Simulation summary

rVV10 predicts that Hf2Se3Te [Cm] has a DOS within ~0.2 eV of E_F of 0.088 states/eV per atom, a G_H of 21.01 GPa, a VRH-averaged elastic modulus E of 51.82 GPa and a ν (Hill average) of 0.233.
BLYP predicts that TiNb2MoN4 (titanium niobium molybdenum nitride) [P3m1, #156] has a DOS within ~0.2 eV of E_F of 0.469 states/eV per atom.
HSE06 predicts that iridium (Ir) has a DOS within ~0.2 eV of E_F of 0.721 states/eV per atom and an average Fermi velocity of 9.563 10⁵ m/s.
PBEsol predicts that a (010) slab of In3AsSb2 [C2/m, #12] (8.9 Å film) has a DOS within ~0.2 eV of E_F of 0.476 states/eV per atom.
r2SCAN-L predicts that LaPd2Au4 [I4/mmm] (on the lattice of SrPd2Au4) has a DOS within ~0.2 eV of E_F of 0.385 states/eV per atom.
mBEEF gives Co2Pt2PdNi intermetallic [P4mm, #99] (+0.75% biaxial strain in the (001) plane) a DOS within ~0.2 eV of E_F of 0.869 states/eV per atom, a spin polarisation in the vicinity of the Fermi level of -65.72 % and a maximum local spin moment of 2.136 Bohr magnetons.
LDA predicts that ZnVN2 (zinc vanadium nitride) [R-3m, #166] (on the lattice of MgVN2) has a DOS within ~0.2 eV of E_F of 0.611 states/eV per atom and an average Fermi velocity of 2.805 10⁵ m/s.
r2SCAN gives RhAu3Cu4 [I4/mmm] a DOS within ~0.2 eV of E_F of 0.347 states/eV per atom, a G_H of 46.02 GPa, a VRH-averaged elastic modulus E of 126.6 GPa, a C11 of 238.6 GPa, a C12 of 115.4 GPa and a C13 of 161.0 GPa.
BLYP gives Ca2MgHg4Ga3 [P-4m2] (on the lattice of Ca2MgAu4Ga3) a DOS within ~0.2 eV of E_F of 0.401 states/eV per atom.
BEEF-vdW gives La2Ag3Ni intermetallic [Pmm2, #25] a DOS within ~0.2 eV of E_F of 0.835 states/eV per atom.
HISS gives NbTiCN [Pmm2, #25] a DOS within ~0.2 eV of E_F of 0.417 states/eV per atom and an average Fermi velocity of 3.678 10⁵ m/s.
r2SCAN gives ψ-In2Au3 (+1.6% biaxial strain in the (10-10) plane, other dimensions held) a DOS within ~0.2 eV of E_F of 0.270 states/eV per atom, a total energy per atom referenced to zero strain of 5.699 meV/atom and an average in-plane normal stress (+ tensile, − compressive) of 2.550 GPa.
r2SCAN+SOC gives Au2PdAg [Fm-3m] a DOS within ~0.2 eV of E_F of 0.282 states/eV per atom.
HSE03 predicts that CoPb2 intermetallic [C2/m, #12] (remark: doubtful: it relaxed to a cell whose proportions differ from the given one's by over 8%) has a DOS within ~0.2 eV of E_F of 0.403 states/eV per atom, a spin polarisation in the vicinity of the Fermi level of -6.53 % and a maximum local spin moment of 2.018 Bohr magnetons.
optPBE-vdW gives V5Fe intermetallic [Cmmm, #65] a DOS within ~0.2 eV of E_F of 1.006 states/eV per atom.
BEEF-vdW predicts that Y4AlP5 (yttrium aluminum phosphide) [I4/m, #87] has a DOS within ~0.2 eV of E_F of 0.083 states/eV per atom.